* Sr5MgGa4 [P4/mmm]: r²SCAN worst-axis ρ0λ 21.9 ×10⁻¹⁶ Ω m²